Simulation summary

According to r2SCAN, a (10-10)-oriented surface of U3TiGe5 [No. 193] has a non-dissociative CH4 adsorption energy with the r2SCAN functional of -0.36 eV.